We ran r²SCAN on Ba2AuGa7 (space group P-4m2) and found that its mean atoms-in-molecules (AIM) basin volume for Ba is 25.9 Å³, its mean atoms-in-molecules (AIM) basin volume for Au is 26.4 Å³ and its mean atoms-in-molecules (AIM) basin volume for Ga is 20.9 Å³.

When HfSe2 (space group P-3m1) (temperature: 300) is calculated with derived from AMSET without the carriers' screening of phonons (r2SCAN's bands fitted to HSE06's, with spin-orbit coupling), and from the phonons' Boltzmann equation (r2SCAN+rVV10), the figure of merit zT at 600 K and optimal hole doping, with κl scaled from its 300 K value is 0.11.

We ran r2SCAN+rVV10 shifted to the HSE06 gap on CsGdS4 (space group P4/nbm) and found that its calculated excess of the optical onset over the energy gap is 0.83 eV, its photon energy hν at the 10 per micron onset of direct absorption is 3.43 eV, its direct optical absorption coefficient α at λ = 589 nm is 0.00 per μm and its ideal solar cell efficiency η (thickness L = 0.5 μm, direct absorption) is 4.4 %.

When free carriers (electrons) in BaWO4-II is calculated with r2SCAN+SOC (remark: The electrons are so heavy that they may hop rather than move in bands, which the calculation assumes), the Seebeck coefficient α for a doping density of 1e+18/cm³ at 300 K is -692 μV K⁻¹, the Seebeck coefficient α for a doping density of 1e+19/cm³ at 300 K is -493 μV K⁻¹, the Seebeck coefficient α for a doping density of 1e+20/cm³ at 300 K is -295 μV K⁻¹ and the Seebeck coefficient α for a doping density of 1e+21/cm³ at 300 K is -92 μV K⁻¹.

When MgHfNiCu (space group F-43m) is calculated with r²SCAN, the shear modulus μ is 55.3 GPa, the tensile modulus is 145 GPa, the transverse contraction ratio is 0.31, the mass per unit volume is 8.90 g/cm3, the bulk modulus (K) is 126 GPa and the universal anisotropy factor AU is 0.33.

When ZrMo2O5 (space group C2/c) is calculated with r²SCAN, the enthalpy of formation is -2.40 eV atom⁻¹.

When Tl2CdSnTe4 (space group I-42m) is calculated with r²SCAN, the powder d_eff is 71.4 pm/V, the max. d_SHG (all polarizations parallel) is 97.6 pm/V and the Miller's delta is 0.058 pm/V.

We ran GAM on the Hf3Si (111) surface (space group Pm-3m) (d_slab = 4.9 Å) and found that its DOS within ~0.2 eV of EF is 1.546 states/eV per atom.